DFT results

LiTiOF3 (Pc, no. 7) by r2SCANh, of the electrons alone, at long wavelengths → birefringence 0.343, refractive index 1.740
Ti3Sn7O20 (Cmmm) by r2SCAN, of the electrons alone, at long wavelengths → birefringence 0.146, refractive index 2.190
BaCrReO6 (P312, no. 149) by HSE06, on the structure from r2SCAN, of the electrons alone, at long wavelengths → birefringence 0.340, refractive index 2.061
InAlTe3 (Cc, no. 9) by r2SCAN, of the electrons alone, at long wavelengths → birefringence 0.139, refractive index 2.825
ZnAl2TiN4 (Pmn21) by r2SCAN, of the electrons alone, at long wavelengths → birefringence 0.079, refractive index 2.366
Al2GeS (I-42d, no. 122) by r2SCAN, of the electrons alone, at long wavelengths → birefringence 0.092, refractive index 2.984
Ba4ZrO6 (R-3c, no. 167) by r2SCAN0, of the electrons alone, at long wavelengths → birefringence 0.044, refractive index 1.915
calcium-ferrite-type CaGa2O4 by r2SCAN0, of the electrons alone, at long wavelengths → birefringence 0.034, refractive index 1.898; vs lab value: CaGa2O4 (phase not stated): refractive index 1.778 (at 589 nm, greatest principal value)
ordered Zr0.25Ti0.75O2 (P2/c, no. 13) by HSE06, of the electrons alone, at long wavelengths → birefringence 0.061, refractive index 2.201
KHI2 (R-3m, no. 166) by r2SCANh, of the electrons alone, at long wavelengths → birefringence 0.366, refractive index 1.617
ordered Mg0.5Zn0.5In2GeN4 (Pm, no. 6) by r2SCANh, of the electrons alone, at long wavelengths → birefringence 0.034, refractive index 2.403